DFT results

GGA-PBEsol run on orthorhombic MoWTaAg (Pmmm) finished: cell volume (Z = 1) = 64.71 Å³
r²SCAN+rVV10 run on cubic MgLi2Si (P-43m) finished: cell volume (16 atoms) = 253.9 Å³
GGA-PBEsol run on monoclinic Cu6ZnMg2Ba3 (C2/m) finished: cell volume (Z = 2) = 554.0 Å³
SCAN+rVV10 run on cubic HfNH (F-43m) finished: cell volume (12 atoms) = 118.7 Å³, volume per atom = 9.890 Å³
r²SCAN run on Ga5NPAs3 (Cm) finished: cell volume (20 atoms) = 390.4 Å³
GGA-PBEsol run on orthorhombic InBaSb (Pnma) finished: cell volume (12 atoms) = 423.6 Å³
r²SCAN+D4 run on triclinic P4S5I2 (P1) finished: cell volume = 333.9 Å³, number of atoms in the cell = 11
GGA-PBEsol run on CsSnF3 (Pm-3m) finished: cell volume = 104.5 Å³, number of formula units Z = 1
LDA run on cubic AlLa2Mg (Fm-3m) finished: cell volume = 430.3 Å³, number of formula units Z = 4
r²SCAN run on Ba3Zn3Si2 (Cmcm) finished: cell volume = 923.8 Å³, number of atoms in the cell = 32
GGA-PBE run on GeSi4C5 (I-4m2) finished: cell volume = 216.4 Å³, number of atoms in the cell = 20
GGA-PBEsol run on Sr2NbSnO6 (P4/mmm) finished: cell volume = 132.5 Å³, number of formula units Z = 1
r²SCAN+rVV10 run on calcite CaCO3 (R-3c) finished: cell volume (hexagonal axes) = 362.1 Å³, number of atoms in the cell = 30
GGA-PBEsol run on InFe3O6 (R3) finished: cell volume (hexagonal axes, 30 atoms) = 315.8 Å³, volume per atom = 10.53 Å³
MACE-MPA-0 (machine-learned potential) run on monoclinic VHfWO6 (P2) (remark: doubtful: it relaxed to a cell whose proportions differ from the given one's by over 8%) finished: cell volume (Z = 1) = 206.7 Å³
r²SCANh run on monoclinic CdBi8La8Ca7Ba8O48 (C2/m) finished: cell volume (Z = 2) = 2442 Å³
r²SCAN+D3(BJ) run on tetragonal BiCaO2I (I4mm) finished: cell volume (10 atoms) = 210.4 Å³
r²SCAN+rVV10 run on trigonal TaSnVS6 (P3m1) finished: cell volume = 180.9 Å³, number of atoms in the cell = 9
HSE run on orthorhombic Pt3Ti3GeSi2 (Imm2) finished: cell volume = 304.3 Å³, number of atoms in the cell = 18
GGA-PBE run on TaTiAl8 (P2/m) finished: cell volume (10 atoms) = 168.4 Å³, volume per atom = 16.84 Å³
r²SCAN run on K2SbNbO6 (Pmm2) finished: cell volume = 126.5 Å³, number of atoms in the cell = 10
r²SCAN+rVV10 run on alpha-NaSbS2 finished: cell volume (16 atoms) = 377.9 Å³
GGA-PBEsol run on rhombohedral Cd7S5SeTe (R3m) finished: cell volume (hexagonal axes, Z = 3) = 1116 Å³
Stillinger-Weber (force field) run on Cd4ZnS5 (R3m) finished: cell volume (hexagonal axes, 30 atoms) = 710.9 Å³, volume per atom = 23.70 Å³